Q: What does r²SCAN give for Ag4Zn5Ga [P4/mmm]?
A: The Ga 4p orbital occupancy per atom is 2.8 and the E_F-referenced center of mass of the occupied Ga 4p partial DOS is -4.36 eV.

Q: What does r²SCAN give for scandium(III) hydroxide (Sc(OH)3) [R-3]?
A: The effective mass of electrons is 3.00 m_0.

Q: What does SG4 give for In4GeBi2Te [I-42m]?
A: The E_f is 0.04 eV atom⁻¹.

Task: estimate the r²SCAN result for the ThPt3 (221) surface [Pm-3m].
Answer: workfunction 3.82 eV

Q: What does r²SCAN+rVV10 give for Ba2InNpS6 [P2_1/c]?
A: The absolute value of eQV_zz/h at the indium nucleus is 35.8 MHz and the highest ν_NQR(In) is 5.91 MHz.

Q: What does HSE06 give for Y6AsS5 [C2/m]?
A: The E_f is -2.16 eV atom⁻¹.

Task: estimate the r²SCAN result for Sc6AsTe3Se2 [C2/m].
Answer: bulk modulus B_0 76 GPa

Q: What does r²SCAN give for Cs3Al2F9 [P6_3/mmc]?
A: The constant-volume specific heat (Cv, 298 K) is 0.467 J g⁻¹ K⁻¹.